{"formula": "La4Ga2N", "sg": "I4/mmm", "xc": "r2SCAN", "E_f [eV per atom]": -0.80}
{"formula": "NaIn3P2S2", "sg": "P-4m2", "xc": "r2SCAN", "E_f [eV per atom]": -0.71}
{"formula": "Na4K2I5Cl", "sg": "C2/m", "xc": "HSE06", "calculated lowest direct bandgap [eV]": 4.498, "reciprocal of the direction-averaged inverse hole effective mass [m₀]": 0.981}
{"formula": "MgV2Ir3Sb3", "sg": "Cc", "xc": "r2SCAN", "hole effective mass mh* at 8° from the (001) normal [m₀]": 0.96, "mh* (8° from a) [m₀]": 4.7, "hole effective mass along b [m₀]": 6.6}
{"formula": "CaNi2(AsO4)2", "sg": "R-3", "xc": "r2SCAN+U", "E_f [eV per atom]": -1.75}
{"formula": "Cd2Zn5S5Te2", "sg": "R3m", "xc": "r2SCAN", "cell volume per atom [Å³/atom]": 23.7}
{"formula": "LaNiPtAl", "sg": "R3m", "xc": "r2SCAN", "Pt 5d electron count per atom (filled states)": 9.0, "EF-referenced center of mass of the occupied Pt 5d partial DOS [eV]": -3.92, "Al 3p electron count per atom (filled states)": 2.2, "EF-referenced center of mass of the occupied Al 3p partial DOS [eV]": -3.18}
{"formula": "Al(110)/AgCu2PS4(110), lattice match 4", "xc": "r2SCAN+rVV10 with HSE06 band edges", "remark": "this method failed a lab check: a barrier's change between two metals on one substrate", "n-SBH [eV]": 1.20, "p-SBH [eV]": 1.29}
{"formula": "Ba2Cu2CoO2S2", "sg": "I4/mmm", "xc": "r2SCAN", "energy above hull (E_hull) [meV atom⁻¹]": 90, "cohesive energy per atom [eV per atom]": 4.67, "density ρ [g/cc]": 5.95}
{"formula": "RbZnBP2O8", "sg": "P-1", "case": "at T = 600 K", "xc": "r2SCAN", "cubic force at classical thermal amplitudes (% of harmonic)": 19, "four-phonon scattering as a percentage of all scattering of heat-carrying phonons": 28, "coherences' conductivity κC as a percentage of total lattice thermal conductivity": 55}
{"formula": "Li2Zn3P2H2", "sg": "P3m1", "xc": "r2SCAN", "density ρ [g/cc]": 2.92, "formation energy with respect to competing phases [meV atom⁻¹]": 35, "cohesive energy per atom [eV per atom]": 2.51, "DOS at the Fermi level [per eV per atom]": 0.06}
{"formula": "TaNb4Ni4P4", "sg": "I4/m", "xc": "r2SCAN", "average Bader volume per Ta atom [Å3]": 15.1, "average Bader volume per Nb atom [Å3]": 13.5, "average Bader volume per Ni atom [Å3]": 10.8, "average Bader volume per P atom [Å3]": 15.1}